Calculated properties

Q: What does HSE give for cubic Gd$_{3}$In$_{5}$O$_{12}$ (#230)?
A: The calculated E$_{g}$ is 3.40 eV.

Task: estimate the r2SCAN0 result for monoclinic Ba$_{2}$YAg$_{5}$S$_{6}$ (#12) ((010) biaxial strain, ε = +1%).
Answer: calculated E$_{g}$ 2.98 eV